DFT results

Task: estimate the r2SCAN+rVV10 result for CaGeTe2 (Pmn21).
Answer: conventional cell volume 239.9 Å³ and number of atoms in the cell 8

Q: What does MACE-MPA-0 (machine-learned potential) give for A15 Zr3Au (Pm-3n)?
A: The cell volume is 164.9 Å³ and the number of atoms in the cell is 8.

Task: estimate the PBEsol result for NaAgSc2Te4 (P4/mmm).
Answer: unit cell volume 203.6 Å³, number of formula units Z 1 and volume per atom 25.45 Å³

Q: What does r2SCAN+rVV10 give for RhCoPd2As2 (P-4m2)?
A: The cell volume V is 86.82 Å³, the number of formula units Z is 1 and the volume per atom is 14.47 Å³.

Task: estimate the revTPSS result for BN (F-43m).
Answer: volume of the conventional unit cell 47.41 Å³ and number of atoms in the cell 8

Task: estimate the PBEsol result for WRhPt (I4mm).
Answer: unit-cell volume (6 atoms) 88.01 Å³ and volume per atom 14.67 Å³

Task: estimate the HSE06+D3 result for Sb2S6O21 (P-1).
Answer: cell volume V (Z = 2) 774.9 Å³

Q: What does PBEsol give for Ru3Co4Ni (Pm)?
A: The unit cell volume is 91.99 Å³, the number of formula units Z is 1 and the volume per atom is 11.50 Å³.

Q: What does MACE-MPA-0 (machine-learned potential) give for Ba3Ti2PbO9 (Cmmm)?
A: The cell volume V (30 atoms) is 424.9 Å³.

Task: estimate the r2SCAN+rVV10 result for RbLa4Sb2AsTe2 (R3m).
Answer: conventional cell volume (hexagonal axes) 1076 Å³ and number of formula units Z 3

Q: What does LDA give for AgCuCl2 (P3m1)?
A: The unit-cell volume (4 atoms) is 80.93 Å³ and the volume per atom is 20.23 Å³.

Task: estimate the TPSS result for Fe3Al (Fm-3m).
Answer: unit cell volume 184.5 Å³ and number of atoms in the cell 16

Q: What does PBEsol give for GeBi2SeTe3 (Imm2)?
A: The conventional cell volume is 442.4 Å³ and the number of atoms in the cell is 14.

Q: What does AM05 give for MgHg5Se4Te2 (P31m)?
A: The cell volume is 360.6 Å³ and the number of formula units Z is 1.

Q: What does r²SCAN give for Ce2Pt8P (Amm2)?
A: The unit-cell volume (Z = 2) is 404.4 Å³.

Q: What does PET-OMat-S (machine-learned potential) give for Co2Pt2Ni3 (C2/m)?
A: The unit cell volume is 172.2 Å³ and the number of formula units Z is 2.